Computed values

NiMg2O3 (C2/m, monoclinic), (131) face, NiMg2O3-terminated, with NiMg2O3 beneath, from the bulk band edges
functional: r2SCAN+U
surface electron affinity: 1.02 eV

ordered Mg0.75Cd0.25Te (P-43m, cubic), (210) face, terminated by half a plane of Mg, with half a plane of Te, Mg (out of MgCd) and 2 Te beneath, from the bulk band edges
functional: r2SCAN+rVV10
surface electron affinity: 3.89 eV

ZrBa4O6 (R-3c, rhombohedral), (01-12) face, terminated by half a plane of Ba, with O beneath, from the bulk band edges
functional: r2SCAN
surface electron affinity: -0.49 eV

Sr3Cr2MoO9 (P-3m1), (10-10) surface, ending in half a plane of O over SrCrO, 2 O and SrMoO, from the bulk band edges
functional: r2SCAN+U
surface electron affinity: 3.96 eV

layered perovskite MgRb2F4, (100) face, MgRb2F4-terminated, with MgRb2F4 beneath, from the bulk band edges
functional: r2SCAN
surface electron affinity: -0.26 eV

LiMg2RuH7 (P63/mmc), (10-11) surface, ending in H (out of MgH2) over MgH (out of MgH2), Li (out of LiMgH3) and 2 H, from the bulk band edges
functional: HSE06
surface electron affinity: 1.47 eV

C12H8Hg2I4N6 (P-1, triclinic), (111) face, terminated by 2 H, with H, C2N2 (out of C2N2I) and CN beneath, from the bulk band edges
functional: r2SCAN+rVV10
surface electron affinity: 4.61 eV

Al7BN8 (Cm, monoclinic), (021) face, N-terminated, with Al4N3 beneath, from the bulk band edges
functional: r2SCAN
surface electron affinity: 0.86 eV

C10H14N2O8P2Zn2 (P21/c, monoclinic), (10-1) face, terminated by half a plane of H, with HO (out of HO2), HP, CH, CO2, H, ZnN, C, C, C, C, C, C, ZnN, H, CO2, CH, H, HP, HO2 and 2 H beneath, from the bulk band edges
functional: HSE06
surface electron affinity: 3.31 eV

KTlCl2 (R3m), (11-20) surface, 4.3 Å film
functional: PBEsol
surface electron affinity: 1.69 eV

NiTiO3 (R3c), (11-20) surface, ending in O over O and O, from the bulk band edges
functional: r2SCAN+U
surface electron affinity: 3.66 eV

V3Sr2O8 (C2/m, monoclinic), (31-1) face, O-terminated, with O and V beneath, from the bulk band edges
functional: r2SCAN+U
surface electron affinity: 3.55 eV

magnesium sulfate (I-4, tetragonal), (100) face, 10.4 Å thin film
functional: HSE06
surface electron affinity: 2.81 eV

marcasite iron ditelluride (Pnnm, orthorhombic), (010) face, Te-terminated, with Fe beneath, from the bulk band edges
functional: HSE06
surface electron affinity: 3.69 eV

Ga2Ca3O6 (I4/mmm, tetragonal), (001) face, O-terminated, with Ca beneath, from the bulk band edges
functional: r2SCAN
surface electron affinity: 2.63 eV

SnPO3F (P21/c), sheet, 2 layers
functional: LDA
surface electron affinity: 3.27 eV